Computed values

| formula | symmetry | method | remark | net moment [μB per formula unit] |
|---|---|---|---|---|
| TiLuO₃ | R32 | DFT-r2SCAN | - | 0.00 |
| TlRuF₆ | R3̄m | DFT (LDA) | other calculations of this phase find no net moment | 3.00 |